{"formula": "triclinic FeNbF6", "sg": "P-1, triclinic", "xc": "r²SCAN+U", "vibrational entropy at 50 K [J/(mol K)]": 20.8, "vibrational entropy at 100 K [J/(mol K)]": 66.4, "vibrational entropy at 200 K [J/(mol K)]": 150.4, "vibrational entropy at 298 K [J/(mol K)]": 213.6, "vibrational entropy at 600 K [J/(mol K)]": 341.6, "vibrational entropy at 1000 K [J/(mol K)]": 440.8}
{"formula": "hexagonal ScMnSi", "sg": "P-62m, hexagonal", "xc": "r²SCAN", "vibrational entropy at 50 K [J/(mol K)]": 3.3, "vibrational entropy at 100 K [J/(mol K)]": 18.0, "vibrational entropy at 200 K [J/(mol K)]": 51.6, "vibrational entropy at 298 K [J/(mol K)]": 77.1, "vibrational entropy at 600 K [J/(mol K)]": 126.6, "vibrational entropy at 1000 K [J/(mol K)]": 164.1}
{"formula": "monoclinic In2PaBr6", "sg": "P2_1/c, monoclinic", "xc": "r²SCAN+rVV10", "vibrational entropy at 50 K [J/(mol K)]": 136.8, "vibrational entropy at 100 K [J/(mol K)]": 257.4, "vibrational entropy at 200 K [J/(mol K)]": 401.4, "vibrational entropy at 298 K [J/(mol K)]": 488.7, "vibrational entropy at 600 K [J/(mol K)]": 644.4, "vibrational entropy at 1000 K [J/(mol K)]": 758.7}
{"formula": "wolframite-type magnesium tungstate (MgWO4)", "sg": "P2/c, monoclinic", "xc": "r²SCAN", "vibrational entropy at 50 K [J/(mol K)]": 5.4, "vibrational entropy at 100 K [J/(mol K)]": 21.6, "vibrational entropy at 200 K [J/(mol K)]": 62.4, "vibrational entropy at 298 K [J/(mol K)]": 100.8, "vibrational entropy at 600 K [J/(mol K)]": 187.2, "vibrational entropy at 1000 K [J/(mol K)]": 258.6, "experimental value": "standard entropy 100.9 J/(mol K) (298 K)"}
{"formula": "Mo6Ni6C", "sg": "Fd-3m", "xc": "r²SCAN", "vibrational entropy at 50 K [J/(mol K)]": 17, "vibrational entropy at 100 K [J/(mol K)]": 88, "vibrational entropy at 200 K [J/(mol K)]": 235, "vibrational entropy at 298 K [J/(mol K)]": 344, "vibrational entropy at 600 K [J/(mol K)]": 558, "vibrational entropy at 1000 K [J/(mol K)]": 720}
{"formula": "beta-dicalcium silicate (Ca2SiO4)", "sg": "P2_1/c, monoclinic", "xc": "r²SCAN", "vibrational entropy at 50 K [J/(mol K)]": 5.6, "vibrational entropy at 100 K [J/(mol K)]": 28.0, "vibrational entropy at 200 K [J/(mol K)]": 81.2, "vibrational entropy at 298 K [J/(mol K)]": 127.4, "vibrational entropy at 600 K [J/(mol K)]": 227.5, "vibrational entropy at 1000 K [J/(mol K)]": 310.8, "experimental value": "standard entropy 128 J/(mol K) (β, 298 K)"}
{"formula": "monoclinic Ca2NiPtO6", "sg": "P2_1/c, monoclinic", "xc": "r²SCAN+U", "vibrational entropy at 50 K [J/(mol K)]": 11, "vibrational entropy at 100 K [J/(mol K)]": 48, "vibrational entropy at 200 K [J/(mol K)]": 133, "vibrational entropy at 298 K [J/(mol K)]": 206, "vibrational entropy at 600 K [J/(mol K)]": 360, "vibrational entropy at 1000 K [J/(mol K)]": 483}
{"formula": "monoclinic Mg2VO3(PO4)", "sg": "Cm, monoclinic", "xc": "r²SCAN", "vibrational entropy at 50 K [J/(mol K)]": 8, "vibrational entropy at 100 K [J/(mol K)]": 37, "vibrational entropy at 200 K [J/(mol K)]": 110, "vibrational entropy at 298 K [J/(mol K)]": 176, "vibrational entropy at 600 K [J/(mol K)]": 328, "vibrational entropy at 1000 K [J/(mol K)]": 456}
{"formula": "monoclinic Ba2SiSe2S2", "sg": "P2_1/m, monoclinic", "xc": "r²SCAN+rVV10", "vibrational entropy at 50 K [J/(mol K)]": 44.1, "vibrational entropy at 100 K [J/(mol K)]": 108.5, "vibrational entropy at 200 K [J/(mol K)]": 199.5, "vibrational entropy at 298 K [J/(mol K)]": 261.1, "vibrational entropy at 600 K [J/(mol K)]": 377.3, "vibrational entropy at 1000 K [J/(mol K)]": 465.5}
{"formula": "tetragonal SrMgSbF", "sg": "P4/nmm, tetragonal", "xc": "r²SCAN", "vibrational entropy at 50 K [J/(mol K)]": 16.0, "vibrational entropy at 100 K [J/(mol K)]": 48.4, "vibrational entropy at 200 K [J/(mol K)]": 101.2, "vibrational entropy at 298 K [J/(mol K)]": 137.6, "vibrational entropy at 600 K [J/(mol K)]": 204.8, "vibrational entropy at 1000 K [J/(mol K)]": 255.6}
{"formula": "tetragonal Na2U2SiO8F2", "sg": "I4_1/amd, tetragonal", "xc": "r²SCAN", "vibrational entropy at 50 K [J/(mol K)]": 38, "vibrational entropy at 100 K [J/(mol K)]": 114, "vibrational entropy at 200 K [J/(mol K)]": 253, "vibrational entropy at 298 K [J/(mol K)]": 360, "vibrational entropy at 600 K [J/(mol K)]": 585, "vibrational entropy at 1000 K [J/(mol K)]": 765}
{"formula": "hR3-calcium disilicide (CaSi2)", "xc": "r²SCAN", "vibrational entropy at 50 K [J/(mol K)]": 3.3, "vibrational entropy at 100 K [J/(mol K)]": 17.1, "vibrational entropy at 200 K [J/(mol K)]": 48.6, "vibrational entropy at 298 K [J/(mol K)]": 73.2, "vibrational entropy at 600 K [J/(mol K)]": 121.8, "vibrational entropy at 1000 K [J/(mol K)]": 159.3}
{"formula": "beta-rhenium dioxide (ReO2)", "xc": "r²SCAN", "vibrational entropy at 50 K [J/(mol K)]": 1.5, "vibrational entropy at 100 K [J/(mol K)]": 8.4, "vibrational entropy at 200 K [J/(mol K)]": 27.3, "vibrational entropy at 298 K [J/(mol K)]": 45.6, "vibrational entropy at 600 K [J/(mol K)]": 88.2, "vibrational entropy at 1000 K [J/(mol K)]": 124.2, "experimental value": "standard entropy 47.8 J/(mol K) (orthorhombic, 298 K)"}
{"formula": "scheelite-type barium molybdate (BaMoO4)", "xc": "r²SCAN", "vibrational entropy at 50 K [J/(mol K)]": 17.4, "vibrational entropy at 100 K [J/(mol K)]": 51.6, "vibrational entropy at 200 K [J/(mol K)]": 108.6, "vibrational entropy at 298 K [J/(mol K)]": 151.8, "vibrational entropy at 600 K [J/(mol K)]": 241.2, "vibrational entropy at 1000 K [J/(mol K)]": 313.2, "experimental value": "standard entropy 144.3 J/(mol K) (298 K)"}
{"formula": "(H3O)BF4", "sg": "P-1", "xc": "r²SCAN+rVV10", "vibrational entropy at 50 K [J/(mol K)]": 15.3, "vibrational entropy at 100 K [J/(mol K)]": 43.2, "vibrational entropy at 200 K [J/(mol K)]": 94.5, "vibrational entropy at 298 K [J/(mol K)]": 137.7, "vibrational entropy at 600 K [J/(mol K)]": 237.6, "vibrational entropy at 1000 K [J/(mol K)]": 327.6}
{"formula": "monoclinic TlSrF5", "sg": "C2/c, monoclinic", "xc": "r²SCAN", "vibrational entropy at 50 K [J/(mol K)]": 17.5, "vibrational entropy at 100 K [J/(mol K)]": 57.4, "vibrational entropy at 200 K [J/(mol K)]": 135.1, "vibrational entropy at 298 K [J/(mol K)]": 193.9, "vibrational entropy at 600 K [J/(mol K)]": 308.7, "vibrational entropy at 1000 K [J/(mol K)]": 396.2}